{"formula": "CoAs2", "sg": "Pnnm", "xc": "r2SCAN+SOC", "remark": "The undoped crystal's own electrons and holes change the coefficient by 10 μV/K or more up to 10²¹ per cm³ at 300 K, up to 10²¹ at 600 K and up to 10²¹ at 900 K, and the second set's often at heavier doping and lower temperature too. Those values, of which some even have their sign reversed, hang on the overlap, and on giving electrons and holes the same relaxation time. r2SCAN can close a real gap. HSE06 gives these bands no gap", "undoped Seebeck coefficient (300 K) [μV/K]": -8, "undoped Seebeck coefficient (600 K) [μV/K]": -15, "undoped Seebeck coefficient (900 K) [μV/K]": -23}
{"formula": "CaAu2GeSe4", "sg": "I222", "xc": "HSE06+SOC", "undoped Seebeck coefficient (900 K) [μV/K]": -153}
{"formula": "CuScHfS4", "sg": "Imma, #74", "xc": "HSE06+SOC", "undoped Seebeck coefficient (600 K) [μV/K]": -202, "undoped Seebeck coefficient (900 K) [μV/K]": -114}
{"formula": "InAsS3", "sg": "Cmc21, #36", "xc": "HSE06+SOC", "undoped Seebeck coefficient (900 K) [μV/K]": -269}
{"formula": "SrMg5Bi4", "sg": "P-3m1", "xc": "HSE06+SOC", "undoped Seebeck coefficient (a, 600 K) [μV/K]": -157, "undoped Seebeck coefficient (a, 900 K) [μV/K]": -136, "undoped Seebeck coefficient (c, 300 K) [μV/K]": 81, "undoped Seebeck coefficient (c, 600 K) [μV/K]": 72, "undoped Seebeck coefficient (c, 900 K) [μV/K]": 77}
{"formula": "Ba4Bi2O", "sg": "P21/m, #11", "xc": "HSE06+SOC", "undoped Seebeck coefficient (best conducting, 300 K) [μV/K]": -572, "undoped Seebeck coefficient (best conducting, 600 K) [μV/K]": -373, "undoped Seebeck coefficient (best conducting, 900 K) [μV/K]": -268, "undoped Seebeck coefficient (second, 600 K) [μV/K]": -464, "undoped Seebeck coefficient (second, 900 K) [μV/K]": -355}
{"formula": "SrCaZnSbAs", "sg": "Cmc21, #36", "xc": "r2SCAN+SOC", "remark": "The undoped crystal's own electrons and holes change the coefficient by 10 μV/K or more up to 10¹⁸ per cm³ at 900 K, and the second set's often at heavier doping and lower temperature too. Those values hang on the gap, and on giving electrons and holes the same relaxation time. r2SCAN usually makes a gap too narrow. HSE06 gives these bands a gap of 0.83 eV", "undoped Seebeck coefficient (a, 300 K) [μV/K]": -180, "undoped Seebeck coefficient (a, 600 K) [μV/K]": -199, "undoped Seebeck coefficient (a, 900 K) [μV/K]": -179, "undoped Seebeck coefficient (b, 300 K) [μV/K]": 456, "undoped Seebeck coefficient (b, 600 K) [μV/K]": 286, "undoped Seebeck coefficient (b, 900 K) [μV/K]": 234}
{"formula": "CuInSiTe4", "sg": "I-4, #82", "xc": "HSE06+SOC", "undoped Seebeck coefficient (900 K) [μV/K]": -115}
{"formula": "Ca4BiSbS", "sg": "I4mm, #107", "xc": "r2SCAN+SOC", "remark": "The undoped crystal's own electrons and holes change the coefficient by 10 μV/K or more up to 10¹⁸ per cm³ at 900 K, and the second set's often at heavier doping and lower temperature too. Those values hang on the gap, and on giving electrons and holes the same relaxation time. r2SCAN usually makes a gap too narrow", "undoped Seebeck coefficient (600 K) [μV/K]": 71, "undoped Seebeck coefficient (900 K) [μV/K]": 61}
{"formula": "MgPTe3", "sg": "C2/m", "xc": "r2SCAN+SOC", "remark": "The undoped crystal's own electrons and holes change the coefficient by 10 μV/K or more up to 10¹⁸ per cm³ at 900 K, and the second set's often at heavier doping and lower temperature too. Those values hang on the gap, and on giving electrons and holes the same relaxation time. r2SCAN usually makes a gap too narrow. HSE06 gives these bands a gap of 1.44 eV", "undoped Seebeck coefficient (600 K) [μV/K]": -248, "undoped Seebeck coefficient (900 K) [μV/K]": -229}
{"formula": "Tb2O2Te", "sg": "I4/mmm, #139", "xc": "r2SCAN+SOC", "undoped Seebeck coefficient (a, 900 K) [μV/K]": 525, "undoped Seebeck coefficient (c, 900 K) [μV/K]": 911}
{"formula": "SC16 GaAs", "xc": "r2SCAN+SOC", "remark": "The undoped crystal's own electrons and holes change the coefficient by 10 μV/K or more up to 10¹⁹ per cm³ at 300 K, up to 10¹⁹ at 600 K and up to 10²⁰ at 900 K, and the second set's often at heavier doping and lower temperature too. Those values, of which some even have their sign reversed, hang on the gap, and on giving electrons and holes the same relaxation time. r2SCAN can close a real gap", "undoped Seebeck coefficient (300 K) [μV/K]": -73, "undoped Seebeck coefficient (600 K) [μV/K]": -73, "undoped Seebeck coefficient (900 K) [μV/K]": -99}
{"formula": "LiYbAlF6", "sg": "P-31c, #163", "xc": "r2SCAN+SOC", "remark": "The undoped crystal's own electrons and holes change the coefficient by 10 μV/K or more up to 10²¹ per cm³ at 300 K, up to 10²¹ at 600 K and up to 10²¹ at 900 K, and the second set's often at heavier doping and lower temperature too. Those values, of which some even have their sign reversed, hang on the overlap, and on giving electrons and holes the same relaxation time. r2SCAN can close a real gap; The holes are so heavy that they may hop rather than move in bands, which the calculation assumes", "undoped Seebeck coefficient (a, 300 K) [μV/K]": -38, "undoped Seebeck coefficient (a, 600 K) [μV/K]": -49, "undoped Seebeck coefficient (a, 900 K) [μV/K]": -59, "undoped Seebeck coefficient (c, 300 K) [μV/K]": -34, "undoped Seebeck coefficient (c, 600 K) [μV/K]": -56, "undoped Seebeck coefficient (c, 900 K) [μV/K]": -63}
{"formula": "Sr2CaIn2As4", "sg": "C2/m, #12", "xc": "r2SCAN+SOC", "remark": "The undoped crystal's own electrons and holes change the coefficient by 10 μV/K or more up to 10¹⁸ per cm³ at 600 K and up to 10¹⁹ at 900 K, and the second set's often at heavier doping and lower temperature too. Those values, of which some even have their sign reversed, hang on the gap, and on giving electrons and holes the same relaxation time. r2SCAN usually makes a gap too narrow. HSE06 gives these bands a gap of 0.73 eV", "undoped Seebeck coefficient (third, 300 K) [μV/K]": 482, "undoped Seebeck coefficient (third, 600 K) [μV/K]": 258, "undoped Seebeck coefficient (third, 900 K) [μV/K]": 178}
{"formula": "Sr3AlSb3", "sg": "Cmce", "xc": "HSE06+SOC", "undoped Seebeck coefficient (a, 900 K) [μV/K]": 34, "undoped Seebeck coefficient (b, 600 K) [μV/K]": -112, "undoped Seebeck coefficient (b, 900 K) [μV/K]": -58, "undoped Seebeck coefficient (c, 600 K) [μV/K]": -34}
{"formula": "In2S", "sg": "P31m, #157", "xc": "HSE06+SOC", "undoped Seebeck coefficient (a, 300 K) [μV/K]": 72, "undoped Seebeck coefficient (a, 600 K) [μV/K]": 85, "undoped Seebeck coefficient (a, 900 K) [μV/K]": 77, "undoped Seebeck coefficient (c, 300 K) [μV/K]": 26, "undoped Seebeck coefficient (c, 600 K) [μV/K]": 13, "undoped Seebeck coefficient (c, 900 K) [μV/K]": -3}